DFT results

TiRhAl2 (space group P-6m2); LAK; unit cell volume (Z = 1): 62.61 Å³
BaLaFeTaO6 (space group I-4); MS2; volume of the unit cell (20 atoms): 262.1 Å³